First-principles data

At the PBEsol level, NaKSeO4 (space group I-4) shows a volume of the conventional unit cell (Z = 2) of 288.2 Å³ and a volume per atom of 20.58 Å³.